crystal & symmetry & functional & result \\
\hline
GaAlP2 & Cm & GGA-PBEsol & conventional cell volume 486.8 Å³; number of formula units Z 6 \\
HfTiGe$_2$Se$_8$ & I$\bar{4}$ & r²SCAN & conventional cell volume (24 atoms) 532.9 Å³ \\
LiLu$_2$SbO$_6$ & P1 & HSE06 & conventional cell volume (20 atoms) 259.4 Å³ \\
AlBN2 & P-4m2 & GGA-PBEsol & conventional cell volume (8 atoms) 64.17 Å³; volume per atom 8.022 Å³ \\
LaMnRuP$_2$ & F222 & SevenNet-l3i5 (machine-learned potential) & conventional cell volume (Z = 12) 1033 Å³ \\
Nb2Ni5Te6 & P-1 & r2SCAN+rVV10 & conventional cell volume 529.4 Å³; number of formula units Z 2; volume per atom 20.36 Å³ \\
Mg$_3$ZnZr$_4$Rh$_4$ & I4mm & GGA-PBEsol & conventional cell volume 413.2 Å³; number of formula units Z 2 \\
Sr$_3$Fe$_2$PbO$_9$ & P$\bar{3}$m1 & HSE12s & conventional cell volume (Z = 1) 185.5 Å³; volume per atom 12.36 Å³ \\